Calculated properties

Calculations on β-Yb2Si2O7 with HSE06 hybrid DFT yield a calculated band gap of 4.80 eV.
Calculations on KMgBi in P4/nmm, No. 129 (under 2 GPa) with r2SCAN meta-GGA yield a volume of 31.2 Å³/atom.
Calculations on Ba2GeP2 in P2_1/c, No. 14 with HSE06 hybrid DFT yield a calculated least direct gap of 1.19 eV, a calculated band gap with spin-orbit coupling of 0.94 eV, a density of 4.57 g/cm³ and an energy above competing phases of -11 meV/atom.
With r2SCAN meta-GGA, we obtain for BaAg in Pm-3m, No. 221 a plasma frequency of 4.93 eV, a rms Fermi velocity of 5.80 ×10⁵ m/s and a resistivity times mean free path of 12.2 ×10⁻¹⁶ Ω m².
Calculations on a (100) slab of Lu2Ru2O7 in Fd-3m, No. 227 (terminated by a half-occupied layer of Lu2Ru2, with O beneath) with r2SCAN meta-GGA yield a moment within spheres of topmost atoms (Ru) of 0.00 μB.
With r2SCAN meta-GGA, we obtain for LaNiAgSi2 in P4/nmm, No. 129 (remark: metallic, and in good metals electrons carry most of the heat) a bulk over shear modulus of 1.70, a longitudinal sound speed of 5.50 km/s, a transverse sound speed of 3.16 km/s, a mean sound speed of 3.51 km/s, a Debye temperature of 400 K and a minimum lattice thermal conductivity of 0.97 W/(m K).
Calculations on Hf2CrMn2Fe in C2/m with MACE-MPA-0 (machine-learned potential) yield a volume of 14.5 Å³/atom.
With r2SCAN meta-GGA, we obtain for Sr2CuAu4Ge3 in P-4m2 a resistivity times mean free path along worst axis of 29.4 ×10⁻¹⁶ Ω m².
Calculations on Fe3Rh2 in I4/mmm, No. 139 with r2SCAN meta-GGA yield a wavelength (dip in reflectance) of 580 nm and a reflectance (dip in reflectance) of 55 %.
With DFT (PBEsol), we obtain for TiMo2Mn in F-43m, No. 216 a density of states within about 0.2 eV of the Fermi level of 0.702 states/eV per atom and a mean Fermi velocity of 4.153 10⁵ m/s.
With r2SCAN with HSE06 band edges, we obtain for an oxygen vacancy defect in SrCa5O6 in C2/m, No. 12 (lattice site 8j, frac. coords. 0.24 0.33 0.75, grown under conditions where the defect forms most readily) (remark: further charges may be stable) a formation energy with Fermi level in mid gap of -0.12 eV.
With r2SCAN + SOC, we obtain for holes in SrMgP2O7 in P2_1/c, No. 14 (remark: The holes are so heavy that they may hop rather than move in bands, which the calculation assumes) a highest power factor over relaxation time (300 K) of 8.3 ×10¹⁰ W/(m K² s).
Calculations on BaIr3Zn2 in P6/mmm, No. 191 with r2SCAN meta-GGA yield a width of hyperbolic range of 0.00 eV and a mean interband ε2 from 800 to 2500 nm of 48.
With DFT-LDA, we obtain for Ag5NiSn2 in R3m, No. 160 (remark: doubtful: it includes the strain energy of another functional's geometry) a formation energy of 0.04 eV/atom.
With r2SCAN meta-GGA, we obtain for YNi3Si3 in I4/mmm, No. 139 a mean Bader charge (Y) of 1.74 e, a mean Bader charge (Ni) of -0.70 e and a mean Bader charge (Si) of 0.12 e.
With r2SCAN meta-GGA, we obtain for Nb2RuPt6 in C2/m, No. 12 an electrons per atom (filled shells, Nb 4d) of 4.1, a band centre from the Fermi level (filled shells, Nb 4d) of -3.46 eV, an electrons per atom (filled shells, Ru 4d) of 7.3, a band centre from the Fermi level (filled shells, Ru 4d) of -2.77 eV, an electrons per atom (filled shells, Pt 5d) of 8.9 and a band centre from the Fermi level (filled shells, Pt 5d) of -3.79 eV.